Calculated properties

According to optB88-vdW, Pt2Al3 [P-3m1] has a volume of the conventional unit cell of 81.40 Å³, a number of atoms in the cell of 5 and a volume per atom of 16.28 Å³.

At the r2SCAN level, CsV₃O₈ [#11] shows a volume of the conventional unit cell (Z = 2) of 353.5 Å³ and a volume per atom of 14.73 Å³.